Computed values

Calculations on monoclinic Ge₃MoN₃ (P2₁/c, monoclinic) with r²SCAN yield a cell volume (28 atoms) of 375.2 Å³.

Calculations on TaV5W2 (I4/mmm) with r²SCAN yield a conventional cell volume (Z = 2) of 231.6 Å³.

With r²SCAN, we obtain for wurtzite zinc telluride a cell volume V (Z = 2) of 113.4 Å³.

With r²SCAN, we obtain for NbZrAg (I4mm) a unit-cell volume (6 atoms) of 115.0 Å³ and a volume per atom of 19.17 Å³.

With r²SCAN+U, we obtain for rhombohedral HgNiO₂ (R3̄m, rhombohedral) a unit cell volume (hexagonal axes, Z = 3) of 155.3 Å³ and a volume per atom of 12.94 Å³.

Calculations on tetragonal Na₂BaSrBi₂ (P4̄m2, tetragonal) with r²SCAN yield a cell volume V of 246.5 Å³, a number of formula units Z of 1 and a volume per atom of 41.09 Å³.

With HSE12, we obtain for tetragonal Li₂MgSnTe₄ (I4̄, tetragonal) a cell volume of 523.0 Å³ and a number of atoms in the cell of 16.

Calculations on La4PtSn (P21/m) with r²SCAN yield a unit cell volume of 400.2 Å³, a number of formula units Z of 2 and a volume per atom of 33.35 Å³.

With r²SCAN, we obtain for orthorhombic Rb₂Li₃AlO₄ (Ibam, orthorhombic) a volume of the conventional unit cell (40 atoms) of 528.4 Å³.

With r²SCAN, we obtain for orthorhombic Ca₄GaSi₃ (Pmm2, orthorhombic) a cell volume of 195.0 Å³ and a number of atoms in the cell of 8.

Calculations on PbFCl-type SrFBr with WC yield a unit-cell volume (Z = 2) of 127.4 Å³.

Calculations on ZnGeCS (Pmm2) with PET-MAD-S 1.6 (machine-learned potential) yield a cell volume V (4 atoms) of 62.19 Å³ and a volume per atom of 15.55 Å³.

With r²SCAN+rVV10, we obtain for monoclinic OsC₂O₂I₂ (P2₁/c, monoclinic) a unit-cell volume of 672.6 Å³ and a number of formula units Z of 4.

Calculations on PbSc2Se4 (Pnma) with HSE yield a cell volume V (Z = 4) of 691.0 Å³.

With r²SCAN, we obtain for rhombohedral Cm₂H₄Se (R3̄m, rhombohedral) a volume of the conventional unit cell (hexagonal axes, 21 atoms) of 283.3 Å³.

With GGA-PBE, we obtain for layered hexagonal aluminum nitride a volume of the unit cell (4 atoms) of 39.68 Å³.